Crystal	Space group	Functional	Formation energy per atom [eV per atom]
Ba3CaPb2O9	P-3m1	MACE-MPA-0 (machine-learned potential)	-1.93
Ge2SeTe	R-3m	PET-OMAD-S (machine-learned potential)	-0.16
Ga9Pd2Ca3	Immm	DFT-r2SCAN	-0.60
OsNpCsO6	Imma	DFT-r2SCAN	-2.21